DFT results

We ran DFT-r2SCAN on Ti3Ir2CuGaAl2 (Amm2) and found that its plasma frequency is 1.51 eV, its rms Fermi velocity is 2.31 ×10⁵ m/s, its resistivity times mean free path is 57.3 ×10⁻¹⁶ Ω m², its lowest plasma frequency is 1.15 eV, its highest plasma frequency is 1.88 eV and its resistivity times mean free path along best axis is 43.8 ×10⁻¹⁶ Ω m².

When Ta5Sb4 (I4/m) is calculated with DFT-r2SCAN, the plasma frequency is 2.88 eV, the rms Fermi velocity is 4.06 ×10⁵ m/s, the resistivity times mean free path is 25.8 ×10⁻¹⁶ Ω m², the lowest plasma frequency is 2.74 eV, the highest plasma frequency is 3.15 eV and the resistivity times mean free path along best axis is 20.6 ×10⁻¹⁶ Ω m².